Computed values

CuRu2O6 (P321) by DFT (r2SCAN) => energy above hull 23 meV/atom, cohesive energy 4.70 eV/atom, states at Fermi level 0.22 per eV per atom, unenhanced Sommerfeld coefficient 4.77 mJ/(mol K²), density 6.68 g/cm³
MgCrAu14 (P4/mmm) by DFT (r2SCAN) => energy above hull 11 meV/atom, cohesive energy 3.44 eV/atom, states at Fermi level 0.30 per eV per atom, unenhanced Sommerfeld coefficient 11.4 mJ/(mol K²), density 16.95 g/cm³, formation energy with spin-orbit coupling -0.123 eV/atom
Ba2Sr2Pd (P4/mmm) by DFT (r2SCAN) => energy above hull 29 meV/atom, cohesive energy 2.62 eV/atom, states at Fermi level 0.78 per eV per atom, unenhanced Sommerfeld coefficient 9.15 mJ/(mol K²), density 3.69 g/cm³
ordered Ta0.5Nb0.5C (R3m) by DFT (r2SCAN) => energy above hull 72 meV/atom, cohesive energy 8.02 eV/atom, states at Fermi level 0.07 per eV per atom, unenhanced Sommerfeld coefficient 0.30 mJ/(mol K²), density 10.86 g/cm³, formation energy with spin-orbit coupling -0.612 eV/atom
PrOs4P12 (Im-3) by DFT (r2SCAN) (remark: 4f levels left out) => energy above hull 11 meV/atom, states at Fermi level 0.28 per eV per atom, unenhanced Sommerfeld coefficient 11.2 mJ/(mol K²), density 7.94 g/cm³, formation energy with spin-orbit coupling -0.674 eV/atom; vs lab value: Sommerfeld coefficient = 56.4 mJ/(mol K²) (filled skutterudite, specific heat)
Sc3As2 (P4/m) by DFT (r2SCAN) => energy above hull 45 meV/atom, cohesive energy 4.84 eV/atom, states at Fermi level 0.66 per eV per atom, unenhanced Sommerfeld coefficient 7.80 mJ/(mol K²), density 4.57 g/cm³
Gd2AsBr2 (P-3m1) by r²SCAN+rVV10 => energy above hull 0.0 meV/atom, cohesive energy 4.85 eV/atom, states at Fermi level 0.30 per eV per atom, unenhanced Sommerfeld coefficient 3.50 mJ/(mol K²), density 6.37 g/cm³
RuI2Br (Amm2) by r²SCAN+rVV10 => energy above hull 7 meV/atom, cohesive energy 2.99 eV/atom, states at Fermi level 0.14 per eV per atom, unenhanced Sommerfeld coefficient 1.28 mJ/(mol K²), density 5.84 g/cm³, formation energy with spin-orbit coupling -0.219 eV/atom
La2ScRh4Ga3 (P-4m2) by DFT (r2SCAN) => energy above hull 48 meV/atom, cohesive energy 5.11 eV/atom, states at Fermi level 0.63 per eV per atom, unenhanced Sommerfeld coefficient 14.8 mJ/(mol K²), density 8.06 g/cm³
Ti4In3 (P63/m) by DFT (r2SCAN) => energy above hull 87 meV/atom, cohesive energy 3.87 eV/atom, states at Fermi level 0.45 per eV per atom, unenhanced Sommerfeld coefficient 7.35 mJ/(mol K²), density 6.61 g/cm³
HfPtZn2 (F-43m) by DFT (r2SCAN) => energy above hull 79 meV/atom, cohesive energy 4.36 eV/atom, states at Fermi level 0.40 per eV per atom, unenhanced Sommerfeld coefficient 3.72 mJ/(mol K²), density 13.19 g/cm³, formation energy with spin-orbit coupling -0.609 eV/atom
Ti5Rh4In (P4/mmm) by DFT (r2SCAN) => energy above hull 28 meV/atom, cohesive energy 5.45 eV/atom, states at Fermi level 0.79 per eV per atom, unenhanced Sommerfeld coefficient 18.6 mJ/(mol K²), density 8.10 g/cm³